formula; symmetry; functional; speed of sound (shear waves, polycrystal) [km/s]; Debye temperature (elastic) [K]
Sc2Al3SiGe; Cm; SevenNet-0 (machine-learned potential); 2.645; 340.2
monoclinic Sn₃Pd₆SrBa₂; C2/m, monoclinic; PET-MAD-S 1.6 (machine-learned potential); 1.764; 200.4